Simulation summary

* Cu4MoPd5 [No. 123]: r²SCAN permittivity at 633 nm (ε1) -7.4, permittivity at 633 nm (ε2) 22
* Al3Ge2Mg3Rh [No. 189]: r²SCAN permittivity at 633 nm (ε1) 6.6, permittivity at 633 nm (ε2) 23
* HfNi4Pd [No. 216]: r²SCAN permittivity at 633 nm (ε1) -10, permittivity at 633 nm (ε2) 23
* CuRu2Sc3 [No. 65]: r²SCAN permittivity at 633 nm (ε1) 1.3, permittivity at 633 nm (ε2) 15
* Al3AuCa3Sn2 [No. 189]: r²SCAN permittivity at 633 nm (ε1) 4.0, permittivity at 633 nm (ε2) 31
* Ag6Au5Pd [No. 12]: r²SCAN permittivity at 633 nm (ε1) -10, permittivity at 633 nm (ε2) 6.6
* MnRu4V5 [No. 123]: r²SCAN permittivity at 633 nm (ε1) 7.4, permittivity at 633 nm (ε2) 32
* MgHf5Ru6 [Immm]: r²SCAN permittivity at 633 nm (ε1) 8.0, permittivity at 633 nm (ε2) 22
* Ni2SbSe3 [No. 166]: r2SCAN+rVV10 permittivity at 633 nm (ε1) -7.3, permittivity at 633 nm (ε2) 18
* BPd2Pt4Y2 [No. 139]: r²SCAN permittivity at 633 nm (ε1) 8.4, permittivity at 633 nm (ε2) 24
* Ba2In4Ga3Ge [P-4m2]: r²SCAN permittivity at 633 nm (ε1) -1.4, permittivity at 633 nm (ε2) 25
* AuLa6Ru2 [No. 12]: r²SCAN permittivity at 633 nm (ε1) -1.5, permittivity at 633 nm (ε2) 22
* Ag2Cu3Pd6 [No. 166]: r²SCAN permittivity at 633 nm (ε1) -10, permittivity at 633 nm (ε2) 17
* ordered Hf1.5Zr0.5Zn [No. 123]: r²SCAN permittivity at 633 nm (ε1) 1.3, permittivity at 633 nm (ε2) 22
* In6PdSb2 [No. 189]: r2SCAN+rVV10 permittivity at 633 nm (ε1) -26, permittivity at 633 nm (ε2) 30
* Cu2LaMg [No. 166]: r²SCAN permittivity at 633 nm (ε1) -6.3, permittivity at 633 nm (ε2) 16